Q: What does DFT (PBE) give for rock-salt ZrC?
A: The cell volume V (Z = 4) is 105.4 Å³.

Task: estimate the r2SCAN+rVV10 result for AgF4 in Fdd2.
Answer: unit cell volume 515.6 Å³ and number of formula units Z 8

Task: estimate the hybrid DFT (HSE06) result for Al$_{5}$Ag$_{3}$ in Cm, no. 8.
Answer: volume of the unit cell (Z = 2) 266.3 Å³ and volume per atom 16.65 Å³

Q: What does DFT (r2SCAN) give for MoWN$_{2}$ in P-6m2, no. 187?
A: The unit-cell volume is 40.62 Å³ and the number of formula units Z is 1.